Calculated properties

Ga2AgCuSe4 [Fmm2]
functional: PBEsol
unit-cell volume: 733.2 Å³
number of formula units Z: 4

HfAs2 [P4/nmm]
functional: r2SCAN
unit cell volume (Z = 2): 113.2 Å³

Bi2Mg4O [I4/mmm]
functional: r2SCAN
unit-cell volume (Z = 2): 284.1 Å³

Ti2Cu5I13 [P1]
functional: r2SCAN+rVV10
unit-cell volume: 618.2 Å³
number of formula units Z: 1

ordered Sc0.6Al0.4N [C2/m]
functional: r2SCAN
conventional cell volume: 204.8 Å³
number of atoms in the cell: 20

CaTiF6 [C2/m]
functional: r2SCAN
unit-cell volume (16 atoms): 271.7 Å³

C16H12N2S [P-1]
functional: r2SCAN+rVV10
unit cell volume: 624.3 Å³
number of formula units Z: 2

AuAgCuNa3C6 [Cm]
functional: B3LYP
cell volume: 458.7 Å³
number of formula units Z: 2
volume per atom: 19.11 Å³

hcp elemental iron [P63/mmc]
functional: LDA
unit cell volume: 19.20 Å³
number of atoms in the cell: 2

SnGe3 [Imm2]
functional: PBEsol
unit cell volume: 410.0 Å³
number of formula units Z: 4

Ba2SiSe5 [Cm]
functional: r2SCAN
cell volume (16 atoms): 497.3 Å³
volume per atom: 31.08 Å³

BaK2S2 [P-3m1]
functional: HSE06
unit cell volume (5 atoms): 164.0 Å³

rock-salt lanthanum monophosphide
functional: MACE-MPA-0 (machine-learned potential)
volume of the conventional unit cell: 222.3 Å³
number of formula units Z: 4

Ir3NiSi2 [P-4m2]
functional: r2SCAN
cell volume V (Z = 1): 85.02 Å³
volume per atom: 14.17 Å³

PN4H8I [P4/nbm]
functional: r2SCAN+D4
volume of the conventional unit cell (28 atoms): 341.0 Å³

Li2MgC2O6 [R-3]
functional: r2SCAN
unit cell volume (hexagonal axes, Z = 3): 299.6 Å³

GaSc2Y3N6 [P3m1]
functional: PBEsol
cell volume V (12 atoms): 149.1 Å³
volume per atom: 12.43 Å³

Ba2AgReN4 [P21/m]
functional: r2SCAN
conventional cell volume: 291.8 Å³
number of atoms in the cell: 16

Al2CuPtIr2 [C2]
functional: PBEsol
unit cell volume: 164.6 Å³
number of formula units Z: 2
volume per atom: 13.72 Å³

Hg4Mg2Se3S3 [P1]
functional: r2SCAN
cell volume: 318.1 Å³
number of formula units Z: 1
volume per atom: 26.51 Å³

ordered Sr0.5Ca0.5N2 [C2]
functional: PBEsol
volume of the unit cell (12 atoms): 163.9 Å³

SnCu2Ca [P63/mmc]
functional: r2SCAN
volume of the conventional unit cell: 164.9 Å³
number of formula units Z: 2

FeNb5 [P4/mmm]
functional: HISS
unit-cell volume (6 atoms): 103.0 Å³

MoV9 [C2/m]
functional: PBEsol
conventional cell volume (20 atoms): 263.3 Å³